First-principles data

With r²SCAN, we obtain for Cr2Ni9Zn (space group P4/mmm) a saturation magnetization of 0.24 T and a Fermi-level spin polarization of 86 %.
Calculations on Co8 Eu1 P5 (space group Pmmn) with r²SCAN yield a saturation magnetization of 0.80 T and a Fermi-level spin polarization of 35 %.
Calculations on Cr1 O6 Ti1 Y1 (space group Cc) with r2SCAN+U yield a saturation magnetization of 0.11 T.
With r2SCAN+rVV10, we obtain for Cs3 Pu1 Se6 Th2 (space group C2/m) a saturation magnetization of 0.19 T and a Fermi-level spin polarization of 32 %.
Calculations on Li1 Mn2 O6 Ti1 (space group P1) with r2SCAN+U yield a saturation magnetization of 0.83 T.
With r²SCAN, we obtain for Cl1 Eu1 O4 S1 (space group P21/c) a saturation magnetization of 0.66 T and a Fermi-level spin polarization of 99 %.
With r2SCAN+U+rVV10, we obtain for I6 Pa1 V1 (space group P-31m) a saturation magnetization of 0.14 T.
Calculations on ScMn3C2 (space group Amm2) with r²SCAN yield a saturation magnetization of 1.13 T and a Fermi-level spin polarization of -10 %.